{"formula": "GaVZr", "sg": "Cmcm, #63", "xc": "DFT (r2SCAN)", "volume of the conventional unit cell (Z = 8) [Å³]": 403.2, "volume per atom [Å³]": 16.80}